{"compound": "amorphous SiB0.195C0.707N0.537 (2.530 g/cm3)", "method": "r²SCAN+rVV10", "remark": "a learned potential made the glass", "Young's modulus [GPa]": 221, "bond length (mean) [Å]": 1.841, "formation energy [eV atom⁻¹]": -0.233, "hydrostatic stress (compression positive) [GPa]": -12}
{"compound": "Ti4CoNi", "space_group": "F-43m", "method": "r²SCAN", "Young's modulus [GPa]": 128, "ν": 0.36, "crystallographic density Dx [g cm⁻³]": 5.83, "bulk modulus of elasticity [GPa]": 154, "B/G": 3.29, "longitudinal wave speed cL [km s⁻¹]": 6.09}
{"compound": "amorphous SiC:H (27 at.% Si, 39 at.% C and 34 at.% H, 1.795 g/cm3)", "method": "r²SCAN+rVV10", "remark": "a learned potential made the glass", "Young's modulus [GPa]": 92.811, "bond length (mean) [Å]": 1.883, "formation energy [eV atom⁻¹]": 0.053, "hydrostatic stress (compression positive) [GPa]": -3.476}
{"compound": "amorphous Si69N18C13 at 2.655 g/cm³", "method": "r²SCAN+rVV10", "remark": "a learned potential made the glass", "Young's modulus [GPa]": 172.023, "bond length (mean) [Å]": 2.066, "formation energy [eV atom⁻¹]": -0.121, "hydrostatic stress (compression positive) [GPa]": -1.645}
{"compound": "amorphous SiC0.492N0.095 (2.505 g/cm3)", "method": "r²SCAN+rVV10", "remark": "a learned potential made the glass", "Young's modulus [GPa]": 179.693, "bond length (mean) [Å]": 2.038, "formation energy [eV atom⁻¹]": 0.147, "hydrostatic stress (compression positive) [GPa]": -6.177}
{"compound": "amorphous SiC:H (46 at.% Si, 47 at.% C and 7 at.% H, 2.418 g/cm3)", "method": "r²SCAN+rVV10", "remark": "a learned potential made the glass", "Young's modulus [GPa]": 203, "bond length (mean) [Å]": 1.930, "formation energy [eV atom⁻¹]": 0.224, "hydrostatic stress (compression positive) [GPa]": -11}